{"formula": "strontium beryllium oxide SrBe3O4", "sg": "P-62c", "case": "electron transport", "xc": "r2SCAN with spin–orbit coupling", "Seebeck coefficient at 900 K and a carrier concentration of 1e+18 cm⁻³ [μV K⁻¹]": -551, "Seebeck coefficient at 900 K and a carrier concentration of 1e+19 cm⁻³ [μV K⁻¹]": -354, "Seebeck coefficient at 900 K and a carrier concentration of 1e+20 cm⁻³ [μV K⁻¹]": -171}
{"formula": "lanthanum bismuth oxide La3BiO3", "sg": "C2/m", "case": "p-type carriers", "xc": "r2SCAN with spin–orbit coupling", "remark": "The undoped crystal's own electrons and holes change the coefficient by 10 μV/K or more up to 10¹⁸ per cm³ at 600 K and up to 10¹⁹ at 900 K, and the second set's often at heavier doping and lower temperature too. Those values hang on the gap, and on giving electrons and holes the same relaxation time. r2SCAN usually makes a gap too narrow. HSE06 gives these bands a gap of 0.89 eV", "Seebeck coefficient at 900 K and a carrier concentration of 1e+18 cm⁻³ [μV K⁻¹]": 386, "Seebeck coefficient at 900 K and a carrier concentration of 1e+19 cm⁻³ [μV K⁻¹]": 416, "Seebeck coefficient at 900 K and a carrier concentration of 1e+20 cm⁻³ [μV K⁻¹]": 271, "Seebeck coefficient at 900 K and a carrier concentration of 1e+21 cm⁻³ [μV K⁻¹]": 83}
{"formula": "ordered AgInSe0.5S1.5", "sg": "C2", "case": "p-type carriers", "xc": "HSE06 with spin–orbit coupling", "Seebeck coefficient at 900 K and a carrier concentration of 1e+18 cm⁻³ [μV K⁻¹]": 710, "Seebeck coefficient at 900 K and a carrier concentration of 1e+19 cm⁻³ [μV K⁻¹]": 513, "Seebeck coefficient at 900 K and a carrier concentration of 1e+20 cm⁻³ [μV K⁻¹]": 321, "Seebeck coefficient at 900 K and a carrier concentration of 1e+21 cm⁻³ [μV K⁻¹]": 156}
{"formula": "Ca3GaAs3", "sg": "Pnma", "case": "electrons", "xc": "r2SCAN with spin–orbit coupling", "remark": "The undoped crystal's own electrons and holes change the coefficient by 10 μV/K or more up to 10¹⁸ per cm³ at 900 K, and the second set's often at heavier doping and lower temperature too. Those values hang on the gap, and on giving electrons and holes the same relaxation time. r2SCAN usually makes a gap too narrow. HSE06 gives these bands a gap of 0.95 eV", "Seebeck coefficient at 900 K and a carrier concentration of 1e+18 cm⁻³ [μV K⁻¹]": -375, "Seebeck coefficient at 900 K and a carrier concentration of 1e+19 cm⁻³ [μV K⁻¹]": -394, "Seebeck coefficient at 900 K and a carrier concentration of 1e+20 cm⁻³ [μV K⁻¹]": -206, "Seebeck coefficient at 900 K and a carrier concentration of 1e+21 cm⁻³ [μV K⁻¹]": -51}
{"formula": "Zn3P2S8", "sg": "P-4n2", "case": "electron transport", "xc": "HSE06 with spin–orbit coupling", "Seebeck coefficient at 900 K and a carrier concentration of 1e+18 cm⁻³ [μV K⁻¹]": -666, "Seebeck coefficient at 900 K and a carrier concentration of 1e+19 cm⁻³ [μV K⁻¹]": -468, "Seebeck coefficient at 900 K and a carrier concentration of 1e+20 cm⁻³ [μV K⁻¹]": -272, "Seebeck coefficient at 900 K and a carrier concentration of 1e+21 cm⁻³ [μV K⁻¹]": -106}
{"formula": "magnesium scandium hafnium sulfide MgSc2HfS6", "sg": "R3", "case": "electron transport", "xc": "HSE06 with spin–orbit coupling", "Seebeck coefficient at 900 K and a carrier concentration of 1e+18 cm⁻³ [μV K⁻¹]": -787, "Seebeck coefficient at 900 K and a carrier concentration of 1e+19 cm⁻³ [μV K⁻¹]": -589, "Seebeck coefficient at 900 K and a carrier concentration of 1e+20 cm⁻³ [μV K⁻¹]": -392, "Seebeck coefficient at 900 K and a carrier concentration of 1e+21 cm⁻³ [μV K⁻¹]": -201}
{"formula": "Ba2Ca2Sb2O", "sg": "I4/mmm", "case": "electron transport", "xc": "r2SCAN with spin–orbit coupling", "remark": "The undoped crystal's own electrons and holes change the coefficient by 10 μV/K or more up to 10¹⁸ per cm³ at 600 K and up to 10¹⁸ at 900 K, and the second set's often at heavier doping and lower temperature too. Those values hang on the gap, and on giving electrons and holes the same relaxation time. r2SCAN usually makes a gap too narrow. HSE06 gives these bands a gap of 0.72 eV", "Seebeck coefficient at 900 K and a carrier concentration of 1e+18 cm⁻³ [μV K⁻¹]": -196, "Seebeck coefficient at 900 K and a carrier concentration of 1e+19 cm⁻³ [μV K⁻¹]": -277, "Seebeck coefficient at 900 K and a carrier concentration of 1e+20 cm⁻³ [μV K⁻¹]": -123}
{"formula": "monoclinic Y2O3", "sg": "C2/m", "case": "holes", "xc": "r2SCAN with spin–orbit coupling", "Seebeck coefficient at 900 K and a carrier concentration of 1e+18 cm⁻³ [μV K⁻¹]": 858, "Seebeck coefficient at 900 K and a carrier concentration of 1e+19 cm⁻³ [μV K⁻¹]": 660, "Seebeck coefficient at 900 K and a carrier concentration of 1e+20 cm⁻³ [μV K⁻¹]": 462, "Seebeck coefficient at 900 K and a carrier concentration of 1e+21 cm⁻³ [μV K⁻¹]": 266}
{"formula": "lanthanum yttrium oxide LaY7O12", "sg": "I212121", "case": "electron transport", "xc": "HSE06 with spin–orbit coupling", "Seebeck coefficient at 900 K and a carrier concentration of 1e+18 cm⁻³ [μV K⁻¹]": -561, "Seebeck coefficient at 900 K and a carrier concentration of 1e+19 cm⁻³ [μV K⁻¹]": -364, "Seebeck coefficient at 900 K and a carrier concentration of 1e+20 cm⁻³ [μV K⁻¹]": -177, "Seebeck coefficient at 900 K and a carrier concentration of 1e+21 cm⁻³ [μV K⁻¹]": -31}
{"formula": "lutetium gold silicide LuAuSi", "sg": "P-6m2", "case": "p-type carriers", "xc": "HSE06 with spin–orbit coupling", "Seebeck coefficient at 900 K and a carrier concentration of 1e+18 cm⁻³ [μV K⁻¹]": -21, "Seebeck coefficient at 900 K and a carrier concentration of 1e+19 cm⁻³ [μV K⁻¹]": -20, "Seebeck coefficient at 900 K and a carrier concentration of 1e+20 cm⁻³ [μV K⁻¹]": -18, "Seebeck coefficient at 900 K and a carrier concentration of 1e+21 cm⁻³ [μV K⁻¹]": 13}
{"formula": "La2Hf2O7", "sg": "Cmc21", "case": "holes", "xc": "r2SCAN with spin–orbit coupling", "remark": "The holes are so heavy that they may hop rather than move in bands, which the calculation assumes", "Seebeck coefficient at 900 K and a carrier concentration of 1e+18 cm⁻³ [μV K⁻¹]": 842, "Seebeck coefficient at 900 K and a carrier concentration of 1e+19 cm⁻³ [μV K⁻¹]": 644, "Seebeck coefficient at 900 K and a carrier concentration of 1e+20 cm⁻³ [μV K⁻¹]": 446, "Seebeck coefficient at 900 K and a carrier concentration of 1e+21 cm⁻³ [μV K⁻¹]": 250}
{"formula": "Tb2O2S", "sg": "P-3m1", "case": "electron transport", "xc": "hybrid DFT (HSE06)", "Seebeck coefficient at 900 K and a carrier concentration of 1e+18 cm⁻³ [μV K⁻¹]": -648, "Seebeck coefficient at 900 K and a carrier concentration of 1e+19 cm⁻³ [μV K⁻¹]": -450, "Seebeck coefficient at 900 K and a carrier concentration of 1e+20 cm⁻³ [μV K⁻¹]": -259, "Seebeck coefficient at 900 K and a carrier concentration of 1e+21 cm⁻³ [μV K⁻¹]": -110}
{"formula": "pyrite-type RuS2", "sg": "Pa-3", "case": "p-type carriers", "xc": "r2SCAN with spin–orbit coupling", "remark": "The undoped crystal's own electrons and holes change the coefficient by 10 μV/K or more up to 10¹⁸ per cm³ at 600 K and up to 10¹⁹ at 900 K, and the second set's often at heavier doping and lower temperature too. Those values, of which some even have their sign reversed, hang on the gap, and on giving electrons and holes the same relaxation time. r2SCAN usually makes a gap too narrow. HSE06 gives these bands a gap of 1.72 eV", "Seebeck coefficient at 900 K and a carrier concentration of 1e+18 cm⁻³ [μV K⁻¹]": -289, "Seebeck coefficient at 900 K and a carrier concentration of 1e+19 cm⁻³ [μV K⁻¹]": 484, "Seebeck coefficient at 900 K and a carrier concentration of 1e+20 cm⁻³ [μV K⁻¹]": 512, "Seebeck coefficient at 900 K and a carrier concentration of 1e+21 cm⁻³ [μV K⁻¹]": 318}
{"formula": "PO2F", "sg": "P212121", "case": "electrons", "xc": "r2SCAN with spin–orbit coupling", "Seebeck coefficient at 900 K and a carrier concentration of 1e+18 cm⁻³ [μV K⁻¹]": -569, "Seebeck coefficient at 900 K and a carrier concentration of 1e+19 cm⁻³ [μV K⁻¹]": -372, "Seebeck coefficient at 900 K and a carrier concentration of 1e+20 cm⁻³ [μV K⁻¹]": -185}
{"formula": "MoP2O8", "sg": "P21212", "case": "electrons", "xc": "r2SCAN with spin–orbit coupling", "remark": "The electrons are so heavy that they may hop rather than move in bands, which the calculation assumes", "Seebeck coefficient at 900 K and a carrier concentration of 1e+18 cm⁻³ [μV K⁻¹]": -817, "Seebeck coefficient at 900 K and a carrier concentration of 1e+19 cm⁻³ [μV K⁻¹]": -619, "Seebeck coefficient at 900 K and a carrier concentration of 1e+20 cm⁻³ [μV K⁻¹]": -420, "Seebeck coefficient at 900 K and a carrier concentration of 1e+21 cm⁻³ [μV K⁻¹]": -219}
{"formula": "yttrium titanium molybdenum oxide Y2TiMoO8", "sg": "I-4", "case": "electron transport", "xc": "HSE06 with spin–orbit coupling", "Seebeck coefficient at 900 K and a carrier concentration of 1e+18 cm⁻³ [μV K⁻¹]": -791, "Seebeck coefficient at 900 K and a carrier concentration of 1e+19 cm⁻³ [μV K⁻¹]": -592, "Seebeck coefficient at 900 K and a carrier concentration of 1e+20 cm⁻³ [μV K⁻¹]": -394, "Seebeck coefficient at 900 K and a carrier concentration of 1e+21 cm⁻³ [μV K⁻¹]": -196}
{"formula": "Ca3Ga3TaSi2O14", "sg": "P321", "case": "electrons", "xc": "r2SCAN with spin–orbit coupling", "Seebeck coefficient at 900 K and a carrier concentration of 1e+18 cm⁻³ [μV K⁻¹]": -672, "Seebeck coefficient at 900 K and a carrier concentration of 1e+19 cm⁻³ [μV K⁻¹]": -474, "Seebeck coefficient at 900 K and a carrier concentration of 1e+20 cm⁻³ [μV K⁻¹]": -281, "Seebeck coefficient at 900 K and a carrier concentration of 1e+21 cm⁻³ [μV K⁻¹]": -105}
{"formula": "calcium zirconium oxide CaZr4O9", "sg": "C2/m", "case": "p-type carriers", "xc": "r2SCAN with spin–orbit coupling", "Seebeck coefficient at 900 K and a carrier concentration of 1e+18 cm⁻³ [μV K⁻¹]": 815, "Seebeck coefficient at 900 K and a carrier concentration of 1e+19 cm⁻³ [μV K⁻¹]": 617, "Seebeck coefficient at 900 K and a carrier concentration of 1e+20 cm⁻³ [μV K⁻¹]": 420, "Seebeck coefficient at 900 K and a carrier concentration of 1e+21 cm⁻³ [μV K⁻¹]": 236}
{"formula": "BaBi2O4", "sg": "R-3m", "case": "electrons", "xc": "HSE06 with spin–orbit coupling", "Seebeck coefficient at 900 K and a carrier concentration of 1e+18 cm⁻³ [μV K⁻¹]": -806, "Seebeck coefficient at 900 K and a carrier concentration of 1e+19 cm⁻³ [μV K⁻¹]": -608, "Seebeck coefficient at 900 K and a carrier concentration of 1e+20 cm⁻³ [μV K⁻¹]": -409, "Seebeck coefficient at 900 K and a carrier concentration of 1e+21 cm⁻³ [μV K⁻¹]": -209}
{"formula": "indium aluminum sulfide InAlS3", "sg": "Cmc21", "case": "electron transport", "xc": "r2SCAN with spin–orbit coupling", "Seebeck coefficient at 900 K and a carrier concentration of 1e+18 cm⁻³ [μV K⁻¹]": -656, "Seebeck coefficient at 900 K and a carrier concentration of 1e+19 cm⁻³ [μV K⁻¹]": -459, "Seebeck coefficient at 900 K and a carrier concentration of 1e+20 cm⁻³ [μV K⁻¹]": -268, "Seebeck coefficient at 900 K and a carrier concentration of 1e+21 cm⁻³ [μV K⁻¹]": -124}
{"formula": "ScAlO3 perovskite", "sg": "Pnma", "case": "p-type carriers", "xc": "r2SCAN with spin–orbit coupling", "Seebeck coefficient at 900 K and a carrier concentration of 1e+18 cm⁻³ [μV K⁻¹]": 761, "Seebeck coefficient at 900 K and a carrier concentration of 1e+19 cm⁻³ [μV K⁻¹]": 563, "Seebeck coefficient at 900 K and a carrier concentration of 1e+20 cm⁻³ [μV K⁻¹]": 367, "Seebeck coefficient at 900 K and a carrier concentration of 1e+21 cm⁻³ [μV K⁻¹]": 188}
{"formula": "cubic CsK2Sb", "case": "p-type carriers", "xc": "HSE06 with spin–orbit coupling", "Seebeck coefficient at 900 K and a carrier concentration of 1e+18 cm⁻³ [μV K⁻¹]": 759, "Seebeck coefficient at 900 K and a carrier concentration of 1e+19 cm⁻³ [μV K⁻¹]": 561, "Seebeck coefficient at 900 K and a carrier concentration of 1e+20 cm⁻³ [μV K⁻¹]": 363, "Seebeck coefficient at 900 K and a carrier concentration of 1e+21 cm⁻³ [μV K⁻¹]": 168}
{"formula": "barium palladium aluminum oxide Ba3PdAl10O20", "sg": "C2/m", "case": "electron transport", "xc": "r2SCAN with spin–orbit coupling", "remark": "The electrons are so heavy that they may hop rather than move in bands, which the calculation assumes", "Seebeck coefficient at 900 K and a carrier concentration of 1e+18 cm⁻³ [μV K⁻¹]": -782, "Seebeck coefficient at 900 K and a carrier concentration of 1e+19 cm⁻³ [μV K⁻¹]": -584, "Seebeck coefficient at 900 K and a carrier concentration of 1e+20 cm⁻³ [μV K⁻¹]": -385, "Seebeck coefficient at 900 K and a carrier concentration of 1e+21 cm⁻³ [μV K⁻¹]": -188}
{"formula": "magnesium zirconium nitride MgZrN2", "sg": "Pnma", "case": "electron transport", "xc": "HSE06 with spin–orbit coupling", "Seebeck coefficient at 900 K and a carrier concentration of 1e+18 cm⁻³ [μV K⁻¹]": -630, "Seebeck coefficient at 900 K and a carrier concentration of 1e+19 cm⁻³ [μV K⁻¹]": -432, "Seebeck coefficient at 900 K and a carrier concentration of 1e+20 cm⁻³ [μV K⁻¹]": -238, "Seebeck coefficient at 900 K and a carrier concentration of 1e+21 cm⁻³ [μV K⁻¹]": -87}
{"formula": "LaAuSb2", "sg": "P4/nmm", "case": "electrons", "xc": "HSE06 with spin–orbit coupling", "Seebeck coefficient at 900 K and a carrier concentration of 1e+21 cm⁻³ [μV K⁻¹]": -13}
{"formula": "In3AlN4", "sg": "Cm", "case": "holes", "xc": "r2SCAN with spin–orbit coupling", "remark": "The undoped crystal's own electrons and holes change the coefficient by 10 μV/K or more up to 10¹⁹ per cm³ at 900 K, and the second set's often at heavier doping and lower temperature too. Those values, of which some even have their sign reversed, hang on the gap, and on giving electrons and holes the same relaxation time. r2SCAN usually makes a gap too narrow. HSE06 gives these bands a gap of 1.42 eV", "Seebeck coefficient at 900 K and a carrier concentration of 1e+18 cm⁻³ [μV K⁻¹]": -39, "Seebeck coefficient at 900 K and a carrier concentration of 1e+19 cm⁻³ [μV K⁻¹]": 536, "Seebeck coefficient at 900 K and a carrier concentration of 1e+20 cm⁻³ [μV K⁻¹]": 369, "Seebeck coefficient at 900 K and a carrier concentration of 1e+21 cm⁻³ [μV K⁻¹]": 198}
{"formula": "Ga2SiS", "sg": "I-42d", "case": "holes", "xc": "r2SCAN with spin–orbit coupling", "Seebeck coefficient at 900 K and a carrier concentration of 1e+18 cm⁻³ [μV K⁻¹]": 772, "Seebeck coefficient at 900 K and a carrier concentration of 1e+19 cm⁻³ [μV K⁻¹]": 574, "Seebeck coefficient at 900 K and a carrier concentration of 1e+20 cm⁻³ [μV K⁻¹]": 376, "Seebeck coefficient at 900 K and a carrier concentration of 1e+21 cm⁻³ [μV K⁻¹]": 183}
{"formula": "Tl2C2O4", "sg": "P21/c", "case": "electron transport", "xc": "r2SCAN with spin–orbit coupling", "Seebeck coefficient at 900 K and a carrier concentration of 1e+18 cm⁻³ [μV K⁻¹]": -770, "Seebeck coefficient at 900 K and a carrier concentration of 1e+19 cm⁻³ [μV K⁻¹]": -572, "Seebeck coefficient at 900 K and a carrier concentration of 1e+20 cm⁻³ [μV K⁻¹]": -374, "Seebeck coefficient at 900 K and a carrier concentration of 1e+21 cm⁻³ [μV K⁻¹]": -179}
{"formula": "Ca2ZrSi4O12", "sg": "P21/m", "case": "electron transport", "xc": "r2SCAN with spin–orbit coupling", "Seebeck coefficient at 900 K and a carrier concentration of 1e+18 cm⁻³ [μV K⁻¹]": -792, "Seebeck coefficient at 900 K and a carrier concentration of 1e+19 cm⁻³ [μV K⁻¹]": -594, "Seebeck coefficient at 900 K and a carrier concentration of 1e+20 cm⁻³ [μV K⁻¹]": -396, "Seebeck coefficient at 900 K and a carrier concentration of 1e+21 cm⁻³ [μV K⁻¹]": -203}
{"formula": "Ba2Si3O8", "sg": "P21/c", "case": "electron transport", "xc": "HSE06 with spin–orbit coupling", "Seebeck coefficient at 900 K and a carrier concentration of 1e+18 cm⁻³ [μV K⁻¹]": -535, "Seebeck coefficient at 900 K and a carrier concentration of 1e+19 cm⁻³ [μV K⁻¹]": -338, "Seebeck coefficient at 900 K and a carrier concentration of 1e+20 cm⁻³ [μV K⁻¹]": -150}
{"formula": "copper nitride CuN3", "sg": "I41/amd", "case": "p-type carriers", "xc": "HSE06 with spin–orbit coupling", "Seebeck coefficient at 900 K and a carrier concentration of 1e+18 cm⁻³ [μV K⁻¹]": 692, "Seebeck coefficient at 900 K and a carrier concentration of 1e+19 cm⁻³ [μV K⁻¹]": 494, "Seebeck coefficient at 900 K and a carrier concentration of 1e+20 cm⁻³ [μV K⁻¹]": 301, "Seebeck coefficient at 900 K and a carrier concentration of 1e+21 cm⁻³ [μV K⁻¹]": 143}
{"formula": "zirconium nickel gallium antimonide Zr2Ni2GaSb", "sg": "I-42d", "case": "p-type carriers", "xc": "HSE06 with spin–orbit coupling", "Seebeck coefficient at 900 K and a carrier concentration of 1e+18 cm⁻³ [μV K⁻¹]": -183, "Seebeck coefficient at 900 K and a carrier concentration of 1e+19 cm⁻³ [μV K⁻¹]": 239, "Seebeck coefficient at 900 K and a carrier concentration of 1e+20 cm⁻³ [μV K⁻¹]": 380, "Seebeck coefficient at 900 K and a carrier concentration of 1e+21 cm⁻³ [μV K⁻¹]": 193}